Calculated properties

When BaPdF4 (I4/mcm) is calculated with r²SCAN with spin–orbit coupling, the valence spin splitting is 0.00 meV, the valence spin splitting coefficient α is 0.00 eV Å, the conduction spin splitting is 0.00 meV and the conduction spin splitting coefficient α is 0.00 eV Å.
When Cs2PdH4 (cesium palladium hydride) (P4_2/mnm) is calculated with hybrid DFT (HSE06), the calculated band gap is 4.22 eV.
We ran hybrid DFT (HSE06) on neptunium nitride (NpN) (P6_3/mmc) (remark: doubtful) and found that its energy relative to the rocksalt structure is 359.6 meV/atom.
We ran DFT (r2SCAN) on the Y-Ni-Cu compound Y2NiCu2 (C2/m) and found that its nearest neighbours (Ni–Cu) is 2.38 Å, its nearest neighbours (Y–Ni) is 2.82 Å and its nearest neighbours (Y–Cu) is 2.88 Å.
When the Ca-Sc-Zn compound CaSc2Zn9 (R-3m) is calculated with DFT (r2SCAN), the electrons per atom (filled shells, Sc 3d) is 2.2, the band centre from the Fermi level (filled shells, Sc 3d) is -1.48 eV, the electrons per atom (filled shells, Zn 3d) is 10 and the band centre from the Fermi level (filled shells, Zn 3d) is -7.54 eV.
We ran DFT (r2SCAN) on Mg in place of Ge at the interface of GaAs on Ge(110) (1.46×10¹⁴ per cm²) and found that its segregation energy (from the interior of Ge) is -0.39 eV.
When ordered Mg0.5Zn0.5Se (P-4m2) (external pressure of 6 GPa) is calculated with DFT (r2SCAN), the volume is 22.4 Å³ per atom.
We ran r²SCAN+rVV10 on Au(111) in contact with W5Si3-structured Mo5Si3(101) and found that its work of separation is 2.88 J/m², its contact angle is 0 degrees and its spacing is 1.90 Å.
We ran DFT (r2SCAN) on Mg3ZnGa3Ge2 (P-62m) and found that its quadrupole coupling size (Zn) is 1.88 MHz, its highest NQR line (Zn) is 0.565 MHz, its field gradient Vzz (Ga) is -2.04 ×10²¹ V/m², its field gradient's asymmetry (Ga) is 0.34, its quadrupole coupling size (Ga) is 8.43 MHz and its highest NQR line (Ga) is 4.30 MHz.
When a nitrogen-on-carbon substitution in discandium carbide (Sc2C) (P-3m1) (substituted fraction x = 1/9) is calculated with DFT (r2SCAN), the density of states within about 0.4 eV of the Fermi level is 0.763 states/eV per atom.
We ran GW (G0W0 from PBEsol) on SrYF5 (strontium yttrium fluoride) (P4/mmm) and found that its calculated smallest direct gap is 9.867 eV.
We ran DFT (r2SCAN) on the Mg-Ag-Al compound Mg2AgAl (Amm2) and found that its colour CIELAB (L*) is 90, its colour CIELAB (a*) is 1, its colour CIELAB (b*) is -2 and its colour CIELAB (C*) is 2.
When P on Se's site in 2H-WSe2 (P63/mmc) (in the growth that favours it most) is calculated with r²SCAN+rVV10 with HSE06 band edges, the formation energy with Fermi level at valence band top (charge 0) is 1.20 eV and the formation energy with Fermi level at valence band top (charge -1) is 1.29 eV.
When VFeRuSi (vanadium iron ruthenium silicide) (F-43m) is calculated with DFT (r2SCAN), the states at the Fermi level is 0.50 per eV per atom.
We ran DFT (r2SCAN) on Zn3BeO4 (zinc beryllium oxide) (I-42m) and found that its field gradient Vzz (Be) is 0.009 ×10²¹ V/m², its field gradient's asymmetry (Be) is 0.00, its quadrupole coupling size (Be) is 0.011 MHz, its highest NQR line (Be) is 0.006 MHz, its field gradient Vzz (O) is -0.55 ×10²¹ V/m² and its field gradient's asymmetry (O) is 0.90.
We ran r²SCAN+rVV10 on the Pt(110)/Ca3SiO(100) interface (remark: this method failed a lab check: work of separation) and found that its work of separation is 3.86 J/m².
We ran DFT (r2SCAN) on the Zr-Ti-Sn compound Zr2Ti3Sn4 (P2_1/c) and found that its elastic constant (C11) is 199 GPa, its elastic constant (C12) is 73.3 GPa, its elastic constant (C13) is 61.2 GPa, its elastic constant (C22) is 201 GPa, its elastic constant (C23) is 62.6 GPa and its elastic constant (C33) is 223 GPa.
When Pd3SbTe (Pmc2_1) is calculated with DFT (r2SCAN), the resistivity times mean free path along worst axis is 37.1 ×10⁻¹⁶ Ω m².
We ran DFT (r2SCAN) on La2Pm3PuN6 (C2/m) and found that its net moment without 4f moments is 0.00 μB per formula unit.
When holes in LuBiO3 (Pnma) is calculated with HSE06 with spin–orbit coupling, the highest power factor over relaxation time (300 K) is 5.7 ×10¹⁰ W/(m K² s), the highest power factor over relaxation time (600 K) is 18 ×10¹⁰ W/(m K² s) and the highest power factor over relaxation time (900 K) is 28 ×10¹⁰ W/(m K² s).
We ran r²SCAN+rVV10 on the CuInTe2(001)/GaSb(100) interface, coincidence cell 2 and found that its shortest distance across is 2.51 Å.
We ran DFT (r2SCAN) on the La-Ru compound La5Ru (C2/m) and found that its energy of formation is -0.11 eV per atom.
When the (011) face of AgCdAlTe3 (silver cadmium aluminum telluride) (C222_1) is calculated with DFT (r2SCAN), the surface energy is 0.31 J/m².
We ran DFT (r2SCAN) on antiperovskite BiCa3N and found that its highest phonon frequency is 462 cm-1, its highest longitudinal phonon frequency at gamma is 408 cm-1, its mean phonon frequency is 195 cm-1, its Debye temperature of the mean phonon frequency is 374 K, its widest phonon gap is 0 cm-1 and its zero point energy is 36.3 meV/atom.
When zirconium triselenide (ZrSe3) (P2_1/m) is calculated with r²SCAN-L, the calculated smallest direct gap is 0.829 eV.
When Ag7SbSe6 (R3) is calculated with DFT (r2SCAN), the elastic constant (C15) is -0.1 GPa.
When K2MnSnTe4 (potassium manganese tin telluride) (I-42m) is calculated with r²SCAN+rVV10, the quadrupole coupling size (Mn) is 9.17 MHz, the highest NQR line (Mn) is 2.75 MHz, the field gradient Vzz (Sn) is -1.15 ×10²¹ V/m², the field gradient's asymmetry (Sn) is 0.00, the field gradient Vzz (Te) is 48.8 ×10²¹ V/m² and the field gradient's asymmetry (Te) is 0.35.
We ran r²SCAN+rVV10 and HSE06 on CuC2O2N2H10Cl2 (P-1) and found that its static permittivity is 4.8.
We ran DFT (r2SCAN) on the Mg-Au-Zn compound Mg2Au4Zn3 (C2/m) and found that its unscreened plasma energy of free electrons is 7.61 eV, its least unscreened plasma energy over polarisations is 7.37 eV, its plasmonic quality −ε1/ε2 at 633 nm is 1.5, its sunlight absorbed by an opaque piece is 19 %, its daylight through a 10 nm film is 24 % and its width of hyperbolic range is 0.00 eV.
We ran DFT (r2SCAN) on Sr2MgPd3Sb4 (strontium magnesium palladium antimonide) (P-4m2) and found that its volume is 24.3 Å³ per atom.
When Rb2Tl2HgMn5Te8 (Pccm) is calculated with hybrid DFT (HSE06), the calculated band gap is 1.78 eV.
When Ni2SbTe2 (P63/mmc) is calculated with r²SCAN+rVV10, the states at the Fermi level per eV per atom of its element (Ni 3d) is 0.41, the states at the Fermi level per eV per atom of its element (Sb 5s) is 0.044, the states at the Fermi level per eV per atom of its element (Sb 5p) is 0.16, the states at the Fermi level per eV per atom of its element (Te 5s) is 0.012 and the states at the Fermi level per eV per atom of its element (Te 5p) is 0.50.